Simulation summary

| crystal | symmetry | case | method | result |
|---|---|---|---|---|
| tetragonal Rb2AgAuBr6 | I4/mmm | - | r²SCAN+rVV10 | zz component of the Rb electric-field-gradient tensor in its principal axis system 0.73 ×10²¹ V/m²; Rb quadrupolar asymmetry parameter ηQ 0.00; Rb quadrupolar coupling constant CQ (absolute value) 2.37 MHz; highest nuclear quadrupole resonance frequency of rubidium 1.18 MHz; zz component of the Ag electric-field-gradient tensor in its principal axis system -12.4 ×10²¹ V/m²; Ag quadrupolar asymmetry parameter ηQ 0.00 |
| hexagonal Gd3CdAlS7 | P6_3 | (11-20) surface plane, outermost layer Gd, subsurface GdS3, S, Gd and S, from the bulk band edges | HSE06 | VBM depth below vacuum 5.16 eV |